Calculated properties

Crystal & Space group & Theory & Density of states at the Fermi level with spin-orbit coupling [per eV per atom] \\
\hline
Bi3Pd12Ca & #123 & DFT (r2SCAN) & 0.36 \\
SnGaMg & #2 & DFT (r2SCAN) & 0.31 \\
PrPdSn & P-62m & DFT (r2SCAN) & 0.32 \\
PtHg2K3O6 & #12 & DFT (r2SCAN) & 0.49 \\